DFT results

| Compound | Space group | Method | Result |
|---|---|---|---|
| europium tantalum oxide Eu₅Ta₄O₁₅ | P3̄m1 | r2SCAN | energy above the convex hull 25 meV atom⁻¹; cohesive energy 6.84 eV atom⁻¹; density of states at the Fermi level 0.23 per eV per atom; unenhanced Sommerfeld coefficient γ 13.0 mJ/(mol K²); mass density 9.06 g cm⁻³; formation energy E_f calculated with spin–orbit coupling (SOC) -3.277 eV atom⁻¹ |
| intermetallic Sc₅Mg₂Rh₂Ga | P4/mbm | r2SCAN | energy above the convex hull 67 meV atom⁻¹; cohesive energy 4.27 eV atom⁻¹; density of states at the Fermi level 0.83 per eV per atom; unenhanced Sommerfeld coefficient γ 19.6 mJ/(mol K²); mass density 4.36 g cm⁻³ |